Calculated properties

We ran r2SCAN on Pa6NpN12 (No. 148) and found that its centroid of the Pa-projected phonon DOS is 142 cm⁻¹, its centroid of the Np-projected phonon DOS is 165 cm⁻¹ and its centroid of the N-projected phonon DOS is 432 cm⁻¹. When TiCr5Ga2 (P-4m2) is calculated with r2SCAN, the magnetization M is 0.15 Bohr magnetons per atom. We ran PBEsol on Sr4SnS5 (I4/m) and found that its threshold energy for strong absorption (10 per micrometer) is 1.576 eV, its refractive index at a wavelength of 193 nm is 1.895 and its 193 nm extinction coefficient is 1.439. When substitutional Co on the Ga site in zinc-blende gallium mononitride (No. 216) (1 out of 16) is calculated with PBEsol+DMFT, the largest lasting magnetic moment of any d shell in the paramagnetic regime is 3.599 Bohr magnetons and the maximum equal-time d-shell moment is 3.649 Bohr magnetons. We ran PBEsol on CaMgPtGe2 (No. 119) (remark: without LO-TO splitting) and found that its top zone-centre optical mode is 298 cm⁻¹. We ran r2SCAN on Sr2AuF6 (No. 64) and found that its number of electrons in occupied 5d states per Au atom is 9.1, its gold 5d band centre (filled states only, valence band top at zero) is -2.59 eV, its number of electrons in occupied 2p states per F atom is 5.7 and its fluorine 2p band centre (filled states only, valence band top at zero) is -3.76 eV. When Al0.7Si0.3O1.65 glass is calculated with r²SCAN+rVV10 (remark: a learned potential made the glass), the density is 2.93 g/cm^3. We ran r²SCAN+rVV10 with HSE06 band edges on Br on Se's site in Tl2HfSe3 (P21/m) (site 2e at 0.13 0.25 0.69, in the growth that favours it most) and found that its formation energy (EF = Eg/2) is 0.25 eV. We ran r2SCAN on ZnCrPa2O8 (No. 12) and found that its V/N is 12.4 Å3/atom. When Fe3Pt4Cu2 (No. 12) is calculated with r2SCAN, the plasma frequency ωp is 4.81 eV, the root-mean-square Fermi velocity is 5.55 ×10⁵ m/s, the product of electrical resistivity ρ and carrier mean free path λ is 15.1 ×10⁻¹⁶ Ω m², the plasma frequency along the direction where it is lowest is 4.52 eV, the maximum plasma frequency is 5.15 eV and the ρλ product along the best axis is 13.6 ×10⁻¹⁶ Ω m². When Fe3Ni (No. 123) is calculated with r2SCAN, the Re εr at 633 nm wavelength is -3.0 and the imaginary part of the dielectric function at 633 nm is 18. When Y2PtSn4 (No. 38) is calculated with r2SCAN, the unscreened free-carrier plasma energy ħω_p is 3.69 eV, the lowest of the three principal unscreened plasma energies is 2.46 eV, the energy of the lowest plasmon mode is 13.63 eV, the percentage of solar radiation absorbed by an opaque slab is 44 %, the T_vis of a 10 nm film is 19 % and the energy width ΔE of the hyperbolic window is 0.00 eV. When AgCr4SnSe8 (F-43m) is calculated with r²SCAN + spin-orbit coupling, the spin contribution to the magnetization is 0.43 T. When antisite Nb on the Li sublattice in cation-ordered rock-salt trilithium niobate is calculated with DD-RSH-CAM, the free-to-bound emission linewidth at room temperature (hole capture in charge state +3) is 0.81 eV. We ran r2SCAN on Mg2Sn3O8 (No. 12) and found that its effective hole mass mh parallel to [101] is 1.1 m₀, its m*h,b is 7.9 m₀ and its hole effective mass at 20° from the c axis is 34 m₀. When AgCdSbO4 (I-4) is calculated with r2SCAN (remark: doubtful: two programs disagree under PBEsol), the V/N is 17.8 Å3/atom.